Calculated properties

HSE predicts that substitutional Si on the Ge site at the GaAs/Ge(110) interface (1.46×10¹⁴/cm²) has an interfacial segregation energy (Ge bulk reference) of -0.04 eV and a change in the band discontinuities (GaAs minus germanium) of -0.02 eV.
r²SCAN gives NiGe(001)/Ge(001) interface with Co substituted for Ni (1.03×10¹⁴/cm²) (remark: the contact is strongly strained; an idealized interface; this method failed its lab check) an E$_{seg}$ (relative to bulk NiGe) of -0.07 eV.
r²SCAN predicts that H as an interstitial at the interface of NiSi0.5Ge0.5(010) on Si0.5Ge0.5(001) (1.62×10¹⁴ per cm²) (remark: another sort of site lies lower; a nearly equal site gives another shift; an idealized interface; this method failed its lab check) has an E$_{seg}$ (relative to bulk Si$_{0.5}$Ge$_{0.5}$) of -1.22 eV, an E$_{seg}$ (relative to bulk NiSi$_{0.5}$Ge$_{0.5}$) of -0.47 eV and a partition energy in NiSi$_{0.5}$Ge$_{0.5}$ relative to Si$_{0.5}$Ge$_{0.5}$ of -0.74 eV.
r²SCAN predicts that substitutional Ga on the Si site at the TiSi(111)/Si(001) interface (1.12×10¹⁴/cm²) (remark: the reference site may not be converged; an idealized interface; this method failed its lab check) has an interfacial segregation energy (Si bulk reference) of -0.91 eV, an E$_{seg}$ (relative to bulk TiSi) of -0.71 eV and a partition energy in TiSi relative to Si of -0.21 eV.
r²SCAN gives substitutional S on the Si site at the Ti$_{5}$Si$_{3}$(0001)/Si(111) interface (0.49×10¹⁴/cm²) (remark: another sort of site lies lower; the contact is strongly strained; an idealized interface; this method failed its lab check) an interfacial segregation energy (Si bulk reference) of -3.61 eV and an E$_{seg}$ (relative to bulk Ti$_{5}$Si$_{3}$) of -1.47 eV.
r²SCAN predicts that P in place of As at the interface of Al0.25Ga0.75As on GaAs(001) (0.78×10¹⁴ per cm²) has an E$_{seg}$ (relative to bulk GaAs) of -0.03 eV, an E$_{seg}$ (relative to bulk Al$_{0.25}$Ga$_{0.75}$As) of 0.00 eV and a change in band lineup (Al$_{0.25}$Ga$_{0.75}$As minus GaAs) of 0.00 eV.
r²SCAN gives Si in place of Al or Ga at the interface of Al0.5Ga0.5As on GaAs(001) (0.78×10¹⁴ per cm²) an E$_{seg}$ (relative to bulk GaAs) of 0.03 eV and an E$_{seg}$ (relative to bulk Al$_{0.5}$Ga$_{0.5}$As) of -0.01 eV.
r²SCAN gives F as an interstitial at the interface of TiN(001) on Si(001) (0.67×10¹⁴ per cm²) (remark: the contact is strongly strained; an idealized interface; this method failed its lab check) an interfacial segregation energy (Si bulk reference) of -2.51 eV and an E$_{seg}$ (relative to bulk TiN) of -5.58 eV.